Cr3SBr4Cl3 (space group P3m1); r2SCAN+U+rVV10; net magnetization: 0.82 μB/atom
RuSnNi$_2$O$_6$ (space group R3); r2SCAN+U+rVV10; net magnetization: 0.20 μB/atom
Zn$_2$MnBa$_2$As$_2$O$_2$ (space group I4/mmm); AM05; net magnetization: 0.53 μB/atom
FeMgF$_6$ (space group R-3); PBEsol+U; net magnetization: 0.50 μB/atom
Mg$_2$ScSi$_2$ (space group P2$_1$/m); r2SCAN meta-GGA; net magnetization: 0.01 μB/atom
Y2NiB10 (space group Pbam); r2SCAN meta-GGA; net magnetization: 0.00 μB/atom
Eu$_5$Si$_3$H (space group I422); r2SCAN meta-GGA; net magnetization: 0.00 μB/atom
AuOs$_3$Hf$_4$ (space group Im-3m); r2SCAN meta-GGA; net magnetization: 0.00 μB/atom
SiTe (space group R-3m); optB86b-vdW; net magnetization: 0.00 μB/atom
MnRhVSe4 (space group P1); r2SCAN meta-GGA; net magnetization: 0.00 μB/atom
MnCaSb$_2$(101) (space group P4/nmm), 11.9 Å film; optB86b-vdW (remark: not the ground state); net magnetization: 0.62 μB/atom
Al$_2$Co$_3$Fe (space group P4/mmm); r2SCAN-L; net magnetization: 0.85 μB/atom
CoU (space group I2$_1$3); r2SCAN meta-GGA; net magnetization: 0.00 μB/atom
CrAgTeF$_2$ (space group P4/mmm), spins parallel; DFT-LDA; net magnetization: 0.66 μB/atom
Sc$_4$B$_3$Bi (space group Cmme); r2SCAN meta-GGA; net magnetization: 0.00 μB/atom
As$_4$Se$_2$S (space group R-3m); r2SCAN+D4; net magnetization: 0.00 μB/atom
SnNiLa$_2$O$_6$ (space group R-3); r2SCAN+U; net magnetization: 0.00 μB/atom
CoCuRu (space group P3m1); r2SCAN meta-GGA; net magnetization: 0.61 μB/atom
GaMn$_2$Si (space group P4/mmm); HSE06 hybrid DFT; net magnetization: 2.08 μB/atom
Mo$_7$Sm$_7$O$_{30}$ (space group R-3); r2SCAN+U (remark: 4f moments left out; the magnetic order is undecided); net magnetization: 0.07 μB/atom
YGdAs$_2$ (space group R-3m); GGA-PBEsol; net magnetization: 1.74 μB/atom
Ti$_2$Co$_3$YN$_4$ (space group C2/m); r2SCAN meta-GGA (remark: the magnetic order is undecided); net magnetization: 0.48 μB/atom
NiMn$_4$C$_2$As (space group P-6m2); DFT-LDA; net magnetization: 0.93 μB/atom
SnTi$_7$O (space group P3m1); r2SCAN meta-GGA; net magnetization: 0.00 μB/atom
CuAg$_5$Br$_8$ (space group I-4); r2SCAN+rVV10; net magnetization: 0.12 μB/atom
Al$_6$MnBa (space group P4/mmm); r2SCAN meta-GGA; net magnetization: 0.41 μB/atom
SrPuF5 (space group C2/c); r2SCAN meta-GGA; net magnetization: 0.00 μB/atom
ordered Mn$_2$FeAl$_{0.5}$Ga$_{0.5}$ (space group Pmmm), 1 + 1 superlattice; GGA-PBEsol; net magnetization: 1.37 μB/atom
BeEu$_3$O$_5$ (space group Pnma); r2SCAN meta-GGA; net magnetization: 2.11 μB/atom
V$_2$Al$_2$PtTe$_7$ (space group P-3m1); r2SCAN+rVV10; net magnetization: 0.00 μB/atom
Ag2Zn3SiAs4 (space group P-1); r2SCAN meta-GGA; net magnetization: 0.00 μB/atom
Ga$_2$La$_2$As (space group R-3m); r2SCAN+rVV10; net magnetization: 0.00 μB/atom